Computed values

- ZnSe, diffusion of interstitial indium, 1+ charge state: r2SCAN meta-GGA (remark: this method missed its lab check) activation energy for 3D migration 0.48 eV
- cubic BaTiO3, V_O migration, ion charge: -2, path: the easiest: r2SCAN on a learned potential's paths migration barrier E_m 0.65 eV
- bulk 2H-WSe2 (P63/mmc), diffusion of interstitial boron, 1- charge state: r2SCAN meta-GGA E_m in the (0 0 1) plane 1.49 eV, activation barrier for 3D migration (upper bound) 2.82 eV
- AlAs, Cl migration by the interstitial mechanism, zinc-blende, charge +1: RPA+ on r2SCAN's orbitals (remark: not checked against measurements) activation energy for 3D migration 1.21 eV
- corundum Al2O3, vacancy-mediated hafnium diffusion on the aluminum sublattice, 2- charge state: RPA+ on HSE06's orbitals (remark: this method missed its lab check) E_m in the (0 0 1) plane 2.60 eV
- GaP, diffusion of interstitial silver, 1+ charge state: CCSD(T) embedded in RPA+ (remark: The region's orbitals weren't clearly set apart from the rest in both structures, so the two regions may not be alike) activation energy for 3D migration 0.41 eV
- polar orthorhombic HfO2, V_O migration, 2+ charge state: r2SCAN meta-GGA (remark: not checked against measurements) migration energy for a next-nearest-neighbour jump of 2.54 Å 0.48 eV
- 3C-SiC (F-43m), diffusion of interstitial iron, neutral charge state, unpaired electrons: 2: r2SCAN meta-GGA migration barrier for 3D diffusion 2.86 eV
- TiO2, O migration by the vacancy mechanism, anatase, charge +2: CCSD(T) embedded in RPA+ (remark: not checked against measurements) migration energy for a next-nearest-neighbour jump of 2.79 Å 1.35 eV
- ZnO, vacancy-mediated sulfur diffusion on the oxygen sublattice, 2+ charge state: RPA+ on r2SCAN's orbitals (remark: this method missed its lab check) E_m in the (0 0 1) plane 1.61 eV
- cubic perovskite RbHgF3, V_Rb migration, ion charge: 1, path: the easiest: r2SCAN on a learned potential's paths migration barrier E_m 0.90 eV
- witherite (BaCO3), diffusion of interstitial barium, ion charge: 2, path: the easiest: r2SCAN on a learned potential's paths migration barrier E_m 0.51 eV
- tolovkite (IrSbS), V_S migration, ion charge: -2, path: the easiest: HSE06 on a learned potential's paths migration barrier E_m 3.47 eV
- zinc blende BN, diffusion of interstitial palladium, neutral charge state: r2SCAN meta-GGA (remark: this method missed its lab check) activation energy for 3D migration 2.34 eV
- bixbyite In2O3, diffusion of interstitial germanium, 2+ charge state: RPA+ on r2SCAN's orbitals (remark: this method missed its lab check) activation energy for 3D migration 0.87 eV
- rhombohedral Ta2VCr3 (R-3m), diffusion of interstitial chromium, path: the easiest: r2SCAN on a learned potential's paths migration barrier E_m 0.45 eV
- tetragonal AgGaTe2 (I-42d), V_Ag migration, ion charge: 1, path: the easiest: r2SCAN+rVV10 on a learned potential's paths migration barrier E_m 0.53 eV
- ordered zinc blende In0.5Ga0.5As, vacancy-mediated selenium diffusion on the arsenic sublattice, 2+ charge state: RPA+ on r2SCAN's orbitals (remark: The guest and the vacancy have formal charges of one sign, so they may repel, and be kept together only by the definition; this method missed its lab check) E_m in the (0 0 1) plane 2.48 eV
- rhombohedral LiTaO3 (R3c), diffusion of interstitial chlorine, 1+ charge state: r2SCAN meta-GGA migration barrier for 3D diffusion 0.92 eV
- ZrO2 (P21/c), Ca migration by the interstitial mechanism, monoclinic, charge +2: HSE06 hybrid DFT E_m in the (-1 0 2) plane 2.07 eV
- cuprite Cu2O (Pn-3m), diffusion of interstitial sulfur, neutral charge state, unpaired electrons: 2: r2SCAN meta-GGA migration barrier for 3D diffusion 0.95 eV
- ordered zinc blende Si0.5Ge0.5, diffusion of interstitial helium, neutral charge state: RPA+ on r2SCAN's orbitals activation energy for 3D migration 0.72 eV
- orthorhombic Ba2CaWN4 (Fddd), diffusion of interstitial calcium, ion charge: 2, path: the easiest: r2SCAN on a learned potential's paths migration barrier E_m 0.82 eV
- Si, diffusion of interstitial silver, 1+ charge state: r2SCAN meta-GGA migration barrier for 3D diffusion 0.36 eV
- orthorhombic Pd2B (Pnnm), V_Pd migration, path: the easiest: r2SCAN on a learned potential's paths migration barrier E_m 1.02 eV
- cubic ordered Ga0.75Al0.25P (P-43m), diffusion of interstitial aluminum, ion charge: 3, path: the easiest: r2SCAN on a learned potential's paths migration barrier E_m 1.24 eV
- zinc blende BAs (F-43m), diffusion of interstitial tin, 2+ charge state: r2SCAN meta-GGA (remark: r2SCAN's barrier changed by +1.13 eV from the smaller supercell to the larger, so it may not be converged in the cell's size; In r2SCAN the search met a form with two or more host atoms on other elements' sites, 2.9 eV under the path's top) migration barrier for 3D diffusion 3.09 eV
- zinc blende ZnS, vacancy-mediated lithium diffusion on the zinc sublattice, 3- charge state: HSE06 hybrid DFT (remark: The guest and the vacancy have formal charges of one sign, so they may repel, and be kept together only by the definition; this method missed its lab check) activation energy for 3D migration 1.18 eV
- ZnTe, diffusion of interstitial oxygen, 2- charge state: RPA+ on r2SCAN's orbitals (remark: this method missed its lab check) activation energy for 3D migration 1.89 eV